At the MACE-MPA-0 (machine-learned potential) level, MnFe2Ga3 (Cmmm) shows a cell volume V of 159.1 Å³ and a number of formula units Z of 2. At the r²SCAN level, NaAmMo2O8 (I-4) shows a cell volume V (24 atoms) of 315.8 Å³. At the vdW-DF-cx level, In4AlNSb4 (R3m) shows a cell volume V (hexagonal axes, 30 atoms) of 915.6 Å³. According to GGA-PBEsol, HfIn2 (P4/mmm) has a cell volume V (3 atoms) of 68.33 Å³. At the r2SCAN-L level, TiNbO4 (I-4m2) shows a cell volume V of 148.8 Å³, a number of atoms in the cell of 12 and a volume per atom of 12.40 Å³. According to LDA, AgCuCdSiSe4 (I-4) has a cell volume V of 366.3 Å³ and a number of atoms in the cell of 16. According to HSE, SrZnOTe (Cmc21) has a cell volume V of 381.8 Å³ and a number of atoms in the cell of 16. According to HSE, LaRhAs (P6_3/mmc) has a cell volume V (Z = 2) of 130.8 Å³ and a volume per atom of 21.80 Å³. At the r2SCAN+rVV10 level, 2H-CuInO2 (P63/mmc) shows a cell volume V of 108.2 Å³ and a number of atoms in the cell of 8. According to HSE06+D3, BeIBr (Pna2_1) has a cell volume V (Z = 12) of 1065 Å³. According to r²SCAN, HfMnNiZn2Ge4 (Pmm2) has a cell volume V (18 atoms) of 314.3 Å³. According to r²SCAN, Ir2ZnB2 (I4/mmm) has a cell volume V (10 atoms) of 111.0 Å³. At the GGA-PBEsol level, Ag3AuZn (C2/c) shows a cell volume V (Z = 4) of 323.9 Å³. According to r²SCAN, Mn5Os3 (Cmmm) has a cell volume V of 215.4 Å³ and a number of atoms in the cell of 16. According to r²SCAN, Ruddlesden–Popper Cs3Cd2Cl7 has a cell volume V (Z = 2) of 764.3 Å³. According to GGA-PBE, zinc silicate-II has a cell volume V of 326.4 Å³ and a number of atoms in the cell of 28. At the PET-OMat-S (machine-learned potential) level, IrNi3Si4 (Cc) shows a cell volume V (Z = 4) of 409.8 Å³. According to r²SCAN, Hf2MoAl3 (R-3m) has a cell volume V (hexagonal axes) of 313.9 Å³ and a number of atoms in the cell of 18. At the PET-OMat-S (machine-learned potential) level, Ni2AgSn (Fm-3m) shows a cell volume V of 235.3 Å³, a number of atoms in the cell of 16 and a volume per atom of 14.71 Å³. At the r²SCAN level, Li6Au3In2Sb (I-4m2) shows a cell volume V (24 atoms) of 411.6 Å³ and a volume per atom of 17.15 Å³. According to BEEF-vdW, KAgTe (P4/nmm) has a cell volume V (Z = 2) of 194.6 Å³. At the r²SCAN level, CaGaSb2 (C2/m) shows a cell volume V (32 atoms) of 948.5 Å³. According to rev-vdW-DF2, Sn3GeS4Se4 (P2/m) has a cell volume V of 287.2 Å³ and a number of formula units Z of 1. According to GGA-PBEsol, Ti2Mo5Co (Pmmm) has a cell volume V of 117.4 Å³, a number of formula units Z of 1 and a volume per atom of 14.67 Å³. At the AM05 level, TaNb (Cmme) shows a cell volume V (8 atoms) of 140.0 Å³. According to r2SCAN-L, Ti2WCu (P4/mmm) has a cell volume V (Z = 1) of 61.29 Å³. According to SevenNet-0 (machine-learned potential), Sr2HfTiO6 (Amm2) has a cell volume V of 269.1 Å³ and a number of atoms in the cell of 20. At the GGA-PBEsol level, NaCd2ScSe3S (Cm) shows a cell volume V (16 atoms) of 446.6 Å³. At the PET-OMat-S (machine-learned potential) level, YScIn2N4 (Pmm2) shows a cell volume V of 104.8 Å³ and a number of atoms in the cell of 8. According to r²SCAN, MgAl2TiO6 (Pna2_1) has a cell volume V of 395.2 Å³ and a number of atoms in the cell of 40. At the r²SCAN level, Cd4ZnSe5 (R-3m) shows a cell volume V (hexagonal axes, 30 atoms) of 663.7 Å³ and a volume per atom of 22.12 Å³. At the r²SCAN level, SrCa2Pd (Cmcm) shows a cell volume V (16 atoms) of 544.3 Å³.